Computed values

1. Ga<sub>4</sub>As<sub>3</sub>N (P-43m): PET-OMAD-S (machine-learned potential) compression modulus 82 GPa
2. Ca2BeSi2 (Cmcm): r2SCAN compression modulus 60 GPa
3. PdZn (P4/mmm), using the NiZn cell parameters: PBEsol compression modulus 387 GPa
4. In4Sb3N (P-43m): PBEsol compression modulus 54 GPa
5. alpha-Zr (P63/mmc), at 1.5 GPa: PET-OMAD-S (machine-learned potential) compression modulus 92 GPa; vs observed: Zr (P63/mmc) at ambient pressure: bulk modulus = 94.7 GPa (300 K, isothermal)
6. CuRu<sub>3</sub>Al<sub>2</sub> (P-3m1): PET-OMAD-S (machine-learned potential) compression modulus 210 GPa
7. nickeline (NiAs), P = 8 GPa: PET-OMAD-S (machine-learned potential) compression modulus 180 GPa
8. Y<sub>3</sub>ScSb<sub>4</sub> (Pm-3m): PET-OMAD-S (machine-learned potential) compression modulus 61 GPa
9. TiSiC<sub>2</sub> (P-4m2), (110)-plane biaxial strain: -3%: PBEsol compression modulus 212 GPa
10. NbWSi4 (Cmmm): PET-OMat-S (machine-learned potential) compression modulus 190 GPa
11. NaCl-type SrSe, under uniaxial strain of -0.8% in the [110] direction: PBEsol compression modulus 46 GPa; vs observed: unstrained SrSe (rock-salt, Fm-3m): bulk modulus = 43 GPa
12. CrMnB8 (P2/m): r2SCAN compression modulus 281 GPa
13. L12 AlCu<sub>3</sub>: PET-OMAD-S (machine-learned potential) compression modulus 137 GPa
14. AuAgLi2 (Fm-3m): PET-OMAD-S (machine-learned potential) compression modulus 59 GPa
15. WOs (P4/mmm): r2SCAN compression modulus 366 GPa
16. NbRuPtIr (P4mm): PBEsol compression modulus 285 GPa
17. zincblende HgSe: r2SCAN compression modulus 50 GPa; vs observed: bulk modulus = 53.8 GPa
18. KBaAg<sub>4</sub> (P6/mmm): r2SCAN compression modulus 26 GPa
19. NbCrAlC (P6<sub>3</sub>mc): MACE-MPA-0 (machine-learned potential) compression modulus 179 GPa
20. TaWGe<sub>4</sub> (P4/mmm): PET-MAD-S 1.6 (machine-learned potential) compression modulus 154 GPa
21. CuAu-ordered In<sub>0.5</sub>Ga<sub>0.5</sub>Sb: PET-OMAD-S (machine-learned potential) compression modulus 43 GPa
22. YGa<sub>2</sub> (P6/mmm): PBE compression modulus 74 GPa
23. BeTaSi (P6<sub>3</sub>/mmc): PET-OMAD-S (machine-learned potential) compression modulus 170 GPa
24. WSTe (F-43m): PBEsol compression modulus 68 GPa